{"compound": "orthorhombic SrCa2In2Ge", "space_group": "Cmcm, orthorhombic", "method": "DFT-r2SCAN", "density of states within about 0.4 eV of the Fermi level [states/eV per atom]": 0.430}
{"compound": "tetragonal ScRuFe2C", "space_group": "P4/mmm, tetragonal", "method": "N12", "density of states within about 0.4 eV of the Fermi level [states/eV per atom]": 0.963, "spin polarisation near the Fermi level [%]": -50.72, "largest spin moment on one atom [μB]": 1.511}